First-principles data

## ε-dititanium nitride (P4₂/mnm, no. 136)
DFT-PBE results
near-Fermi-level density of states (DOS, window half-width ≈ 0.2 eV): 0.486 states/eV per atom

## hexagonal nickel selenide
DFT-r2SCAN results
near-Fermi-level density of states (DOS, window half-width ≈ 0.2 eV): 0.607 states/eV per atom
avg. Fermi velocity v_F: 4.261 10⁵ m/s

## CoFe₂Mn (P3m1, no. 156), (112̄0) facet, slab thickness = 3.7 Å
DFT-PBE results
remark: doubtful: the cells may differ in a second way, such as a distortion that only some of them made, so their differences needn't come from the stated change
near-Fermi-level density of states (DOS, window half-width ≈ 0.2 eV): 2.232 states/eV per atom

## TiAgGa2 (P4/mmm)
DFT-PBEsol results
near-Fermi-level density of states (DOS, window half-width ≈ 0.2 eV): 0.440 states/eV per atom
avg. Fermi velocity v_F: 4.870 10⁵ m/s
isotropic shear modulus μ (Hill approximation): 56.20 GPa
VRH Young's modulus: 145.9 GPa
second-order elastic constant C11: 179.4 GPa
second-order elastic constant C12: 88.32 GPa

## alpha-hafnium, at a pressure of 1 GPa
DFT-r2SCAN results
near-Fermi-level density of states (DOS, window half-width ≈ 0.2 eV): 0.666 states/eV per atom
avg. Fermi velocity v_F: 4.261 10⁵ m/s
Drude plasma energy ħω_p averaged over directions: 4.305 eV
ab-plane unscreened plasma frequency: 4.229 eV
unscreened plasma frequency along c: 4.454 eV
orientation-averaged ρλ product: 14.00 10⁻¹⁶ Ω m²

## InAuTe₂ (R3m, no. 160)
BLYP results
near-Fermi-level density of states (DOS, window half-width ≈ 0.2 eV): 0.248 states/eV per atom
avg. Fermi velocity v_F: 3.936 10⁵ m/s

## AlSc₂ (P6₃/mmc, no. 194)
DFT-PBEsol results
near-Fermi-level density of states (DOS, window half-width ≈ 0.2 eV): 1.248 states/eV per atom
Drude plasma energy ħω_p averaged over directions: 3.081 eV
ab-plane unscreened plasma frequency: 2.589 eV
unscreened plasma frequency along c: 3.882 eV
orientation-averaged ρλ product: 12.78 10⁻¹⁶ Ω m²
ρ_0λ within the basal plane: 17.98 10⁻¹⁶ Ω m²

## B2 YRh
optB88-vdW results
near-Fermi-level density of states (DOS, window half-width ≈ 0.2 eV): 0.544 states/eV per atom
avg. Fermi velocity v_F: 4.742 10⁵ m/s